Calculated properties

Within r2SCAN+rVV10 with HSE06 band edges, a cadmium iodide/bismuth telluride van der Waals heterostructure is found to have an electron barrier from the lower sheet into the upper of 1.44 eV.
Pm-3m ZrRu(110) on Cc Cu2GeSe3(010) was studied in r2SCAN+rVV10 (remark: this method failed a lab check: work of separation), where its work of separation equals 2.66 J/m².